monoclinic rubidium yttrium plutonium selenide Rb₂YPuSe₄ (P2/m); HSE06; computed least direct gap: 1.99 eV
Pm-3m LaPd3(110) on P63/m Ba4Ta2O9(10-10), fit 2; r2SCAN+rVV10 (remark: this method failed a lab check: work of separation); work of separation: 1.17 J/m²
orthorhombic La-Fe-Co compound La₂FeCo₂ (Immm); r2SCAN; largest spin moment within a sphere: 2.83 μB
tetragonal Os-Ga compound OsGa₃ (P4₂/mnm), point defect Sn_Ga, on the 8j site with fractional coordinates 0.35, 0.35, 0.27; r2SCAN with HSE06 band edges (remark: further charges may be stable); emission width at 300 K (hole capture at charge -1): 0.32 eV
orthorhombic titanium zinc nitride Ti₃ZnN (Cmcm); linear response in r2SCAN; electron-phonon coupling λ: 0.39
rhombohedral Ag-Ga-Al compound Ag₃Ga₂Al₆ (R3̄m); r2SCAN; bulk modulus: 91 GPa
C15 Cr₂Nb, point defect Sc_Nb, 1 in every 8 substituted; PET-OMAD-S (machine-learned potential); substitution energy: 0.21 eV
orthorhombic CuBSeS (I2₁2₁2₁); r2SCAN; elastic constant (C11): 159 GPa; elastic constant (C12): 77.7 GPa; elastic constant (C13): 81.0 GPa; elastic constant (C22): 171 GPa; elastic constant (C23): 86.9 GPa; elastic constant (C33): 157 GPa
rhombohedral magnesium gallium tin oxide MgGa₂SnO₆ (R3); r2SCAN; strongest infrared line: 479 cm-1; strongest infrared line's intensity: 2002 km/mol; total infrared intensity: 6947 km/mol; highest polar longitudinal frequency: 711 cm-1
ordered Hf₀.₅Zr₀.₅O₂ (P2₁/c); r2SCAN; volume: 11.2 Å³ per atom
Li2PbGeS4 (I-42m); r2SCAN; strongest infrared line: 376 cm-1; strongest infrared line's intensity: 1665 km/mol; total infrared intensity: 3845 km/mol; highest polar longitudinal frequency: 440 cm-1
Ti4MnRu3 (P4/mmm); r2SCAN; mean interband ε2 from 800 to 2500 nm: 32
orthorhombic KMgAsO₄·6H₂O (Pmn2₁); r2SCAN+rVV10; quadrupole coupling size (Mg): 2.48 MHz; highest NQR line (Mg): 0.705 MHz; field gradient Vzz (As): -1.48 ×10²¹ V/m²; field gradient's asymmetry (As): 0.38; quadrupole coupling size (As): 11.1 MHz; highest NQR line (As): 5.69 MHz
tetragonal Sc-Ni-Cu compound Sc₂NiCu (P4/mmm); r2SCAN; colour CIELAB (L*): 65; colour CIELAB (a*): 0.00; colour CIELAB (b*): 0.00; colour CIELAB (C*): 0.00
Cd2SnO4 (C2/m); PBEsol (remark: doubtful: two programs disagree under PBEsol); shear modulus (Hill average): 31.85 GPa; Young's modulus (Hill average): 84.53 GPa; Poisson's ratio (Hill average): 0.327; longitudinal speed of sound in a polycrystal: 4.141 km/s; transverse speed of sound in a polycrystal: 2.099 km/s; elastic Debye temperature: 295.1 K
triclinic lanthanum iron sulfide La₂FeS₄ (P1̄); r2SCAN+rVV10; formation energy: -1.90 eV per atom